orthorhombic Ca$_{2}$Pd$_{4}$GaGe (Pmn2$_{1}$); PBEsol; crystallographic density D$_{x}$: 7.47 g/cc; density of states at the Fermi energy: 0.45 per eV per atom
rhombohedral YAl$_{3}$C$_{3}$ (R3m); r²SCAN+rVV10; crystallographic density D$_{x}$: 3.90 g/cc; formation energy with respect to competing phases: 26 meV atom⁻¹; cohesive energy: 5.95 eV/atom
orthorhombic silver oxide (Pmmm); PBE; crystallographic density D$_{x}$: 8.56 g/cc; formation energy with respect to competing phases: 101 meV atom⁻¹; cohesive energy: 2.71 eV/atom; density of states at the Fermi energy: 0.27 per eV per atom; vs expt.: Ag2O (Pn-3m): cohesive energy = 849.32 kJ/mol (298 K); Ag2O (cubic, Pn-3m): density = 7.14 g/cm³ (289.65 K)
monoclinic Mn$_{2}$(CO$_{3}$)F$_{2}$ (C2); r²SCAN; crystallographic density D$_{x}$: 3.24 g/cc; formation energy with respect to competing phases: 96 meV atom⁻¹; cohesive energy: 5.12 eV/atom
Li2MnS2 (I212121); PBEsol; crystallographic density D$_{x}$: 2.56 g/cc
2H-tantalum ditelluride; r²SCAN+rVV10; crystallographic density D$_{x}$: 8.75 g/cc; vs expt.: TaTe2 (monoclinic, C2/m): density = 9.4 g/cm³ (298 K)
rhombohedral Na$_{5}$AuAs$_{2}$ (R-3m); r²SCAN; crystallographic density D$_{x}$: 4.12 g/cc; formation energy with respect to competing phases: -1 meV atom⁻¹; cohesive energy: 2.39 eV/atom
trigonal NaNpGeO$_{6}$ (P312); r²SCAN; crystallographic density D$_{x}$: 5.97 g/cc; cohesive energy: 5.06 eV/atom
tetragonal Rb$_{2}$MnBr$_{4}$ (I4/mmm); r²SCAN+U; crystallographic density D$_{x}$: 3.70 g/cc; formation energy with respect to competing phases: 7 meV atom⁻¹
HfO(OH)Cl (P3m1); r²SCAN; crystallographic density D$_{x}$: 6.30 g/cc; formation energy with respect to competing phases: 156 meV atom⁻¹; cohesive energy: 5.55 eV/atom
PbICl (Pnma); r²SCAN; crystallographic density D$_{x}$: 6.27 g/cc; formation energy with respect to competing phases: 14 meV atom⁻¹; cohesive energy: 2.86 eV/atom
tetragonal zirconium diboride (I4$_{1}$/amd); PBE; crystallographic density D$_{x}$: 6.08 g/cc; cohesive energy: 7.19 eV/atom; density of states at the Fermi energy: 0.04 per eV per atom; vs expt.: ZrB2 (P6/mmm): cohesive energy = 484.15 kcal/mol (derived from the formation enthalpy); ZrB2 (hexagonal, hP3, P6/mmm): density = 6.1 g/cm³
cubic ordered Zr$_{0.5}$Ti$_{0.5}$F$_{3}$ (Fm-3m); r²SCAN+U; crystallographic density D$_{x}$: 2.98 g/cc; formation energy with respect to competing phases: 34 meV atom⁻¹
monoclinic MnSbO$_{4}$ (P2/c); PBEsol; crystallographic density D$_{x}$: 6.18 g/cc; density of states at the Fermi energy: 0.17 per eV per atom
monoclinic BaCo$_{4}$O$_{8}$ (C2/m); r²SCAN; crystallographic density D$_{x}$: 6.53 g/cc; formation energy with respect to competing phases: 28 meV atom⁻¹; cohesive energy: 4.92 eV/atom
rhombohedral Ba$_{4}$P$_{2}$Te (R-3m); r²SCAN+rVV10; crystallographic density D$_{x}$: 4.50 g/cc; formation energy with respect to competing phases: 41 meV atom⁻¹; cohesive energy: 4.11 eV/atom
Ba3Mn4O9 (P-6m2); r²SCAN+U; crystallographic density D$_{x}$: 6.00 g/cc
tetragonal RbCdAs (P4/nmm); r²SCAN; crystallographic density D$_{x}$: 5.10 g/cc; formation energy with respect to competing phases: -82 meV atom⁻¹; cohesive energy: 2.10 eV/atom
post-perovskite NaIrO$_{3}$; r²SCAN; crystallographic density D$_{x}$: 7.84 g/cc; formation energy with respect to competing phases: -11 meV atom⁻¹; cohesive energy: 4.53 eV/atom; density of states at the Fermi energy: 0.47 per eV per atom
monoclinic WNiB$_{2}$ (P2$_{1}$/m); r²SCAN; crystallographic density D$_{x}$: 11.61 g/cc; formation energy with respect to competing phases: 111 meV atom⁻¹; density of states at the Fermi energy: 0.28 per eV per atom
tetragonal BaBi$_{2}$O$_{4}$ (P4/mmm); r²SCAN+rVV10; crystallographic density D$_{x}$: 6.68 g/cc; cohesive energy: 4.38 eV/atom
tetragonal GaAl$_{2}$NAs$_{2}$ (I-4m2); PBEsol; crystallographic density D$_{x}$: 4.515 g/cc; mean NN distance: 2.208 Å; lattice constant a: 3.750 Å; lattice constant c: 15.04 Å; average N-site bond length (4 nearest neighbors): 2.031 Å
triclinic BaSrAl$_{8}$Te$_{14}$ (P1); r²SCAN+rVV10; crystallographic density D$_{x}$: 4.60 g/cc; formation energy with respect to competing phases: 37 meV atom⁻¹; cohesive energy: 3.67 eV/atom
Cu4S5 (P63/mmc); PBE; crystallographic density D$_{x}$: 4.38 g/cc; formation energy with respect to competing phases: 26 meV atom⁻¹; cohesive energy: 3.42 eV/atom; density of states at the Fermi energy: 0.37 per eV per atom
monoclinic RbNi$_{3}$O$_{6}$ (C2/m); r²SCAN; crystallographic density D$_{x}$: 4.30 g/cc; formation energy with respect to competing phases: -29 meV atom⁻¹; cohesive energy: 4.37 eV/atom
orthorhombic Sr$_{2}$Pd (Pnma); r²SCAN; crystallographic density D$_{x}$: 4.77 g/cc; formation energy with respect to competing phases: 51 meV atom⁻¹; cohesive energy: 2.97 eV/atom; density of states at the Fermi energy: 0.38 per eV per atom
rhombohedral Ti$_{2}$TaN (R-3m); r²SCAN; crystallographic density D$_{x}$: 8.77 g/cc; formation energy with respect to competing phases: 47 meV atom⁻¹; cohesive energy: 6.58 eV/atom; density of states at the Fermi energy: 0.76 per eV per atom
hexagonal NaBaPdH$_{3}$ (P6$_{3}$/mmc); r²SCAN; crystallographic density D$_{x}$: 4.64 g/cc; formation energy with respect to competing phases: -8 meV atom⁻¹; cohesive energy: 2.88 eV/atom
A15 Ti$_{3}$Pt; PBE; crystallographic density D$_{x}$: 8.76 g/cc; formation energy with respect to competing phases: -121 meV atom⁻¹; cohesive energy: 6.00 eV/atom; density of states at the Fermi energy: 1.30 per eV per atom
UTiO5 (C2/c); r²SCAN+rVV10; crystallographic density D$_{x}$: 6.74 g/cc; formation energy with respect to competing phases: -16 meV atom⁻¹; cohesive energy: 6.91 eV/atom
TlLuZr3S8 (P-3m1); r²SCAN+rVV10; crystallographic density D$_{x}$: 4.15 g/cc; formation energy with respect to competing phases: 33 meV atom⁻¹; cohesive energy: 5.54 eV/atom
rhombohedral MnSnF$_{6}$ (R-3); r²SCAN; crystallographic density D$_{x}$: 4.13 g/cc; formation energy with respect to competing phases: -93 meV atom⁻¹; cohesive energy: 4.29 eV/atom; vs expt.: density = 3.99 g/cm³ (LiSbF6 type, from X-ray cell)